Mg4Zn3O7 [R-3m], ordered R-3m structure with 43% unlike-atom pairs
functional: rigid-ion Morse (force field)
energy relative to the R-3m ordering with 14% unlike pairs: -0.270 meV per atom